Calculations on Na2ThPa2Te6 (space group C2/m) with r2SCAN+rVV10 yield an electronic DOS at the Fermi energy of 0.60 per eV per atom.
With DFT-r2SCAN, we obtain for V2AuC (space group R-3m) an electronic DOS at the Fermi energy of 0.55 per eV per atom.
Calculations on PtIn (space group C2/m) with DFT-r2SCAN yield an electronic DOS at the Fermi energy of 0.33 per eV per atom.
With DFT-r2SCAN, we obtain for Hf2Sn (space group Cmmm) an electronic DOS at the Fermi energy of 0.55 per eV per atom.